Crystal & Space group & Case & Theory & Average Mössbauer isomer shift (IS) referenced to iridium metal [mm/s] \\
\hline
Ir$_3$Ru & I4/mmm, No. 139 & 193Ir Mössbauer effect & r2SCAN & 0.41 \\
Co3Ir5 & Cmmm & 193Ir Mössbauer spectrum & r2SCAN & 0.52 \\